formula	space group	functional	remark	result
monoclinic Ag₂PtRhBa₆	P2₁/c	r2SCAN	-	Ba 5d partial density of states at the Fermi level per eV per Ba atom 0.73; Rh 4d partial density of states at the Fermi level per eV per Rh atom 0.14; Pt 5d partial density of states at the Fermi level per eV per Pt atom 0.077; Ag 4d partial density of states at the Fermi level per eV per Ag atom 0.017
hexagonal Mg(0001) on a rhombohedral RbLaS₂(0001) substrate, coincidence cell 2	-	r2SCAN+rVV10 with HSE06 band edges	this method failed a lab check: a barrier's change between two metals on one substrate	n-type barrier height 3.07 eV; p-type barrier height 0.361 eV